Calculated properties

We ran DFT (r2SCAN) on Sr2TiVTe6 (space group P-3m1) (remark: another spin order may be lower) and found that its magnetic moment is 1.57 μB/formula unit. We ran optB86b-vdW on indium monofluoride (space group Cmcm) and found that its total magnetic moment is 0.00 μB per formula unit. When AgAu(OH)2 (space group Pca21) is calculated with r2SCAN+rVV10, the total magnetic moment is 0.00 μB/formula unit. We ran DFT (r2SCAN) on InSCl (space group P21/m) and found that its magnetic moment per formula unit is 0.00 μB. When C4H6Cl2CuN2O2 (space group Pc) is calculated with r2SCAN+rVV10, the net magnetic moment is 1.00 μB per formula unit. We ran vdW-DF3-opt2 on CaSbS2F (space group P4/nmm) and found that its magnetic moment per formula unit is 0.00 μB. We ran DFT (r2SCAN) on TlFe2Se2 (space group Cmcm) (remark: the magnetic order is undecided) and found that its net magnetic moment is 0.00 μB per formula unit. We ran DFT (r2SCAN) on Ti3W2Zn (space group P4/mmm) and found that its net moment per formula unit is 0.00 μB. We ran DFT (r2SCAN) on CuMg7(O2)8 (space group P-1) (remark: the magnetic order is undecided) and found that its net magnetic moment is 1.00 μB per formula unit. When Fe3Pt4Ga (space group Pmmm) is calculated with DFT (r2SCAN), the total spin moment is 10.78 μB per formula unit. When RaV2F6 (space group P63/mmc) is calculated with r2SCAN+U, the total magnetic moment is 0.00 μB/formula unit. When BaCrSb (space group P4/nmm) is calculated with r2SCAN+rVV10, the net magnetic moment is 0.00 μB per formula unit. When Lu2CS (space group P63/mmc) is calculated with DFT (r2SCAN), the total magnetic moment is 0.00 μB per formula unit. We ran DFT (r2SCAN) on Al2SiO4F2 (space group Cm) and found that its magnetic moment per formula unit is 0.00 μB. When LiIn2 (space group F-43m) is calculated with DFT (r2SCAN), the total magnetic moment per formula unit is 0.00 μB. When CsTlF3 (space group Fm-3m) is calculated with hybrid DFT (HSE06), the magnetic moment per formula unit is 0.00 μB.